When Co2Pd2Pt5 (#2) is calculated with r²SCAN, the E above hull is 55 meV atom⁻¹, the cohesive energy (E_coh) is 5.19 eV per atom, the Fermi-level density of states is 0.83 per eV per atom, the band-structure Sommerfeld coefficient γ_band is 17.55 mJ/(mol K²), the mass per unit volume is 16.64 g/cm^3 and the spin-orbit-corrected formation energy per atom is -0.061 eV per atom.

We ran a learned potential, harmonic, on a structure that the potential relaxed and DFT didn't on GaSiO3 (#162) and found that its edge ratio ν_high/ν_low of the lowest-lying vibrational band gap predicted by an ML potential (1 for a gapless spectrum) is 1, its MLIP zero-point energy E_ZPE is 93.3 meV atom⁻¹ and its S_vib (298 K, MLIP) is 62.0 J/(mol K).